First-principles data

Calculations on dicobalt boride (No. 140) with DFT-r2SCAN yield a shear modulus of 133 GPa, a Young's modulus of 344 GPa, a Poisson ratio of 0.29, a density of 8.28 g/cm³, a hydrostatic bulk modulus of 278 GPa and a universal anisotropy index of 0.13. Experimentally, Co2B (I4/mcm) has a density of 8.048 g/cm³ (X-ray).